Simulation summary

[rVV10] monoclinic HfSSe5TiZr (Cm, monoclinic) (remark: doubtful: the cell and its end members may not have kept one structure): HfZrTiS6–HfZrTiSe6 mixing energy (Cm endmembers as reference) = 4.971 meV/atom
[r²SCAN+rVV10] melt-quenched amorphous Ta0.87Te0.13O2.435 (remark: a learned potential made the glass): phonon heat capacity C_v(500 K) in the harmonic approximation = 0.354 J/(g K), phonon heat capacity C_v(600 K) in the harmonic approximation = 0.367 J/(g K)